Formula	Space group	System	Method	Remark	Result	measured
TiNbRu2	P4/mmm	sheared by +3.6% between the [100] and [001] axes	HSE06 hybrid DFT	-	lowest ω_opt(Γ) (< 0 if imaginary) 119.0 cm-1	-
Hf2OS	P63/mmc	on the lattice of Hf2CS	r2SCAN meta-GGA	-	density of states within about 0.2 eV of the Fermi energy 0.796 states/eV per atom	-
TmAlSi	Cmcm	-	r2SCAN meta-GGA	-	ρλ along the worst axis 31.6 ×10⁻¹⁶ Ω m²	-
Sc3PtGa2AlGe2	Amm2	-	r2SCAN meta-GGA	-	formation energy from the elements -0.9 eV per atom	-
KCrO3(IO3)	P21/c	-	r²SCAN+rVV10	-	electron DOS effective mass 6.9 m₀; effective DOS Nc (T = 300 K) 4.5e+20 per cm³; splitting between the lowest and second-lowest conduction bands 0.00 eV; hole effective mass 16 m₀; hole DOS mass mdh 13 m₀; effective valence band density of states (300 K) 1.1e+21 per cm³	-
ruthenium monoboride	I41md	-	r2SCAN meta-GGA	-	Ru 4d PDOS per atom integrated over occupied states 7.1; occupied Ru 4d band centre relative to EF -3.48 eV; B 2p PDOS per atom integrated over occupied states 2.2; occupied B 2p band centre relative to EF -4.18 eV	-
rubidium lanthanum tungstate	C2/m	F at the O position (F_O), 4i site at (0.08, 0, 0.91)	r²SCAN with HSE06 band edges	-	full width at half maximum of the emission band at room temperature for hole capture at charge 0 0.68 eV	-
La6Sb4O12Se3	Fd-3m	-	r2SCAN meta-GGA	-	square root of the per-axis mean-square displacement (MSD) of La at 298 K 0.079 Å; square root of the per-axis mean-square displacement (MSD) of Sb at 298 K 0.082 Å; square root of the per-axis mean-square displacement (MSD) of O at 298 K 0.090 Å; square root of the per-axis mean-square displacement (MSD) of Se at 298 K 0.173 Å	-
Cd3PrBi2	P-3m1	-	MACE-MPA-0 (machine-learned potential)	-	bulk modulus K 45 GPa	-
CrPd3Cu	C2/c	-	r2SCAN meta-GGA	-	ρλ along the worst axis 21.8 ×10⁻¹⁶ Ω m²	-
ZnAl2SnO6	P-3m1	+1.6% (0001) biaxial strain	r²SCAN+D3(BJ)	-	a-axis lattice constant 3.138 Å; lattice parameter c 13.03 Å; theoretical density 4.992 g/cc; mean distance to the closest neighbouring atom 1.890 Å; minimum distance from Zn to its nearest neighbors 2.119 Å; d_max from Zn to its first coordination shell 2.119 Å	-
MnFe3Co4	Im-3m	compare: elements	DFT (PBEsol)	-	GGA-PBEsol atomic volume 11.07 A^3/atom; formation energy calculated with the PBEsol functional 0.001 eV per atom; highest PBEsol on-site magnetic moment 2.88 μ_B	-
MgZnSi2O6 orthopyroxene	-	-	r2SCAN meta-GGA	-	calculated direct band gap 4.67 eV	-
KCoHfS3	P21/m	-	r2SCAN meta-GGA	-	formation energy from the elements -1.4 eV per atom	-
bilayer with BiOCl on top of BiOBr	-	-	r²SCAN+rVV10	-	binding energy Eb 11.1 meV/Å^2; interface spacing 3.33 Å; interlayer dipole step -0.120 eV	-
RbHgRuBr6	P312	-	HSE06 hybrid DFT	-	magnitude of the largest Ru magnetic moment within atomic spheres 0.80 μ_B	-
Pt3In2Sb	Cmcm	-	r2SCAN meta-GGA	-	average QTAIM atomic volume of Pt 22.4 Å³; average QTAIM atomic volume of In 17.6 Å³; average QTAIM atomic volume of Sb 19.8 Å³	-
TiRe(100)/TaP(001)	-	-	r²SCAN+rVV10	-	shortest film–substrate distance 2.48 Å; work function of TiRe minus that of TaP 0.220 eV	-
ordered Mg0.25Zn0.75S	I-42m	S-on-Zn antisite defect (S_Zn), 4d position, fractional coordinates 0, 0.5, 0.25	HSE06 hybrid DFT	further charges may be stable	trap level Et − Ev (2+/+) 0.38 eV; trap depth Ec − Et (2+/+) 3.23 eV; trap level Et − Ev (+/0) 0.67 eV; donor ionization energy (+/0) 2.95 eV; acceptor ionization energy (0/−) 1.99 eV; trap depth Ec − Et (0/−) 1.62 eV	-
V2P5O16	P2/c	-	r²SCAN+U	-	g(EF) 0.16 per eV per atom	-
stannite Ag2ZnSnTe4	-	-	DFT (PBEsol)	without LO-TO splitting	ω_max(Γ) 186 cm-1	-
P42/mnm MoO2(100) on P2/c ZnWO4(010)	-	-	r²SCAN+rVV10	-	shortest film–substrate distance 1.87 Å; dipole potential step across the interface 1.18 eV	-
BeMgSn2Sb4	I-42m	-	SCAN	-	calculated band gap 0.0 eV	-
pilsenite (Bi4Te3)	R-3m	(10-11) surface, ending in Te over Bi	r²SCAN+rVV10	-	WF 4.5 eV	-
Pb6In10S21	C2/m	-	r2SCAN meta-GGA	-	energy above hull (E_hull) 2 meV/atom; cohesive energy (E_coh) 3.52 eV per atom; theoretical density 5.99 g/cc; formation energy with SOC -0.699 eV per atom	-
FeVF6	R-3	at 600 K	r²SCAN+U	-	lattice thermal conductivity κL in the a direction 3.5 W m⁻¹ K⁻¹; lattice thermal conductivity along [010] 3.5 W m⁻¹ K⁻¹; κL along c 4.9 W m⁻¹ K⁻¹	-
NaLi2MoO4	I-42m	-	PET-OMat-S (machine-learned potential)	doubtful: it relaxed to a cell whose proportions differ from the given one's by over 8%	bulk modulus K 47 GPa	-
CuNiSnS4	Imma	-	r2SCAN meta-GGA	-	electric field gradient (EFG) Vzz at copper nuclei 2.15 ×10²¹ V/m²; asymmetry parameter of the electric field gradient at Cu 0.49; magnitude of the Cu quadrupole coupling constant 11.4 MHz; max. NQR freq. (Cu) 5.93 MHz; electric field gradient (EFG) Vzz at nickel nuclei -0.42 ×10²¹ V/m²; asymmetry parameter of the electric field gradient at Ni 0.58	-
Sn2Sb2Se5	P-3m1	-	r²SCAN+rVV10	-	energy above hull (E_hull) 30 meV/atom; cohesive energy (E_coh) 3.24 eV per atom; theoretical density 5.98 g/cc; formation energy with SOC -0.333 eV per atom	Sn2Sb2Se5 (phase not stated): formation enthalpy = -338.6 kJ/mol (298 K, EMF)
half-Heusler ScPtBi	-	mobile electrons	HSE06 with spin–orbit coupling	-	maximum PF/τ at room temperature with a Seebeck coefficient of at least 100 μV/K in magnitude 1.9 ×10¹⁰ W/(m K² s); maximum PF/τ at 600 K with a Seebeck coefficient of at least 100 μV/K in magnitude 8.3 ×10¹⁰ W/(m K² s)	-
La2RhCuAs2O2	P-4m2	-	r2SCAN meta-GGA	-	modulus of rigidity 39.9 GPa; Young's modulus 105 GPa; Poisson's ratio 0.31; theoretical density 7.13 g/cc; bulk modulus (K) 89.5 GPa; universal anisotropy index A^U 0.37	-
Ba2LaCu2NbO8	Ima2	-	r²SCAN+U	-	bulk modulus K 130 GPa	-